Calculations on rhombohedral Cd2HfTiO6 (R3) with DFT-HSE06 yield a length of lattice vector a of 5.375 angstrom, a unit cell dimension c of 14.97 angstrom, a calculated density of 7.276 g/cm3, a nearest-neighbor distance averaged over all atoms of 2.015 angstrom, a shortest Hf–X distance (X in the first shell) of 2.017 angstrom and a maximum distance from Hf to its first-shell neighbors of 2.140 angstrom.
Calculations on orthorhombic TiZnInGa (Pmmm) with DFT-r2SCAN yield a volume per atom of 17 A^3/atom.